{"compound": "Cs2PdHg2H4 (cesium palladium mercury hydride)", "space_group": "I4/mmm, tetragonal", "method": "r2SCAN meta-GGA", "energy separation between the two highest valence bands [eV]": 2.56}
{"compound": "intermetallic La2Pt4Zn3Ga", "space_group": "P-4m2, tetragonal", "method": "r2SCAN meta-GGA", "real part of the dielectric function at 633 nm": -6.6, "imaginary part of the relative permittivity at 633 nm": 13}
{"compound": "CuAu-ordered copper indium sulfide", "method": "HSE06 + SOC", "thermopower S (undoped, T = 600 K) [uV/K]": -634, "thermopower S (undoped, T = 900 K) [uV/K]": -393}
{"compound": "TmPS", "space_group": "Pnma", "method": "r2SCAN meta-GGA", "remark": "4f levels left out", "dE_g/dP [meV/GPa]": -69.8, "computed dE_g/d ln V [eV]": 6.35, "computed rate of change of the minimum vertical gap with the natural logarithm of volume [eV]": 6.28, "bulk modulus [GPa]": 90.9}